{"formula": "Rb3TlO3(10-2) slab", "sg": "No. 14", "xc": "r2SCAN", "surface energy [J/m²]": 0.36}
{"formula": "Si2H7NS", "sg": "No. 9", "case": "(001)-plane biaxial strain: +1.5%, cell clamped out of plane", "xc": "HSE06+BSE", "binding energy of the lowest direct exciton [eV]": 0.625, "energy of the lowest bright exciton [eV]": 3.463, "refractive index at 589 nm with excitons": 2.102}
{"formula": "Ti2PtAl3", "sg": "No. 194", "xc": "EAM (force field)", "remark": "doubtful: it relaxed to a cell whose proportions differ from the given one's by over 8%", "elastic constant C44 [GPa]": 17.46, "Poisson's ratio (Hill average)": 0.400, "longitudinal speed of sound in a polycrystal [km/s]": 4.532, "transverse speed of sound in a polycrystal [km/s]": 1.853, "elastic Debye temperature [K]": 244.9}
{"formula": "Sr2CaAu4Ga3", "sg": "No. 115", "xc": "r2SCAN", "formation energy [eV per atom]": -0.66}